DFT (r2SCAN) predicts that In₃Cu₂Ca₃ in C2/m has an interband imaginary permittivity ε″ at 0.5 eV of 64, an interband imaginary permittivity ε″ at 0.75 eV of 40, an interband imaginary permittivity ε″ at 1 eV of 29, an interband imaginary permittivity ε″ at 1.25 eV of 23, an interband imaginary permittivity ε″ at 1.5 eV of 18 and an interband imaginary permittivity ε″ at 2 eV of 12.
DFT (r2SCAN) gives the (100) surface of Sr3SiO5 in I4/mcm (ending in Sr over 2 O) an out-of-plane displacement of outer strontium atoms (positive away from the slab centre) of -0.21 angstrom.
DFT (r2SCAN) gives InNi₂Sc in Pmma a reflectance (λ = 450 nm) of 53 %, a reflectance (λ = 550 nm) of 56 %, a reflectance (λ = 633 nm) of 57 % and a reflectance (λ = 650 nm) of 59 %.
HSE06+BSE gives alpha-quartz germania (+1.5% uniaxial strain along [1-100], other dimensions held) a binding energy E_bind of the lowest momentum-direct exciton of 0.782 eV and an index of refraction n at a wavelength of 589 nm accounting for electron-hole attraction of 1.767. In the lab, unstrained GeO2 (quartz, P3121) shows a refractive index of 1.735.
MACE-MPA-0 (machine-learned potential) gives In₂CaB₂O₇ in R32 (at 2 GPa) a volume per atom of 16 Å³/atom.
DFT (r2SCAN) gives Cs8Cd7In8CrF48 in P1 a mass density of 4.81 g/cm3, an E_hull (compound itself excluded from the hull) of 16 meV/atom and an E_coh of 3.88 eV per atom.
DFT (r2SCAN) predicts that Re substituting for Al in AlSb in F-43m (1 in 16) has a substitution energy of 3.9 eV.
r2SCAN+rVV10 with HSE06 band edges gives a S-on-Ga antisite in Ga₂TeS₂ in Cc (site 4a at 0 0.07 0) a 0–0 transition energy for electron capture starting from charge state 0 of 1.47 eV, a reorganisation energy λ for electron capture by a centre of charge 0 of 0.48 eV, a mean phonon energy Eph for capture of an electron by the 0 charge state of 21 meV, a Huang–Rhys factor S (lower bound, electron capture, q = 0) of 23.3, a classical barrier height Eb for radiationless electron capture at defect charge 0 of 0.51 eV and a photoluminescence peak energy for radiative recombination of a conduction-band electron with the defect in charge state 0 of 0.99 eV.
DD-r2SCANH gives Zn₃PbSe₂Te₂ in Cm a calculated band gap of 1.9 eV.
HISS+SOC gives Hf₂BiNaO₆ in Imm2 (-1% uniaxial strain along [001]) a volume per atom of 13 Å³/atom.
DFT (r2SCAN) predicts that Sc₂Ce₂Si₂C in I4/mmm has a formation enthalpy of -0.8 eV per atom.
DD-RSH-CAM predicts that H at an interstitial site in lanthanum disilicate (La₂Si₂O₇) in C2/m has an E(-/+) - E_VBM of 5.50 eV and an E_CBM - E(-/+) of 2.63 eV.